| Compound | Symmetry | Method | Result |
|---|---|---|---|
| KIn3I4 | Cmmm | HSE06 | cell volume V (16 atoms) 706.9 Å³ |
| MgGa2Se4 | P-42m | PBEsol | volume of the conventional unit cell 173.9 Å³; number of atoms in the cell 7 |
| B20 PtAl | P213 | PW91 | cell volume V 118.7 Å³; number of atoms in the cell 8 |
| Hf2WRu | P4/mmm | PBEsol | conventional cell volume 68.81 Å³; number of formula units Z 1; volume per atom 17.20 Å³ |
| CdIn4As4Se | R3m | PBE | cell volume (hexagonal axes) 890.1 Å³; number of atoms in the cell 30 |
| PbSi4CGe4 | Imm2 | PBE | cell volume V 424.0 Å³; number of atoms in the cell 20 |
| Hf5ZrSe3 | R3 | MACE-MPA-0 (machine-learned potential) | conventional cell volume (hexagonal axes, Z = 3) 565.7 Å³ |
| Cs2AgAuCl6 | P4/mmm | r²SCAN+rVV10 | volume of the conventional unit cell 557.0 Å³; number of formula units Z 2; volume per atom 27.85 Å³ |